Formula; Symmetry; Case; Method; Longest distance from Ni to its first shell of neighbours [Å]; Change in volume [%]
monoclinic Ga₂Cu₄Pt₅Ni; C2/m, no. 12; pressurized to 8 GPa; r2SCAN meta-GGA; 2.687; -3.463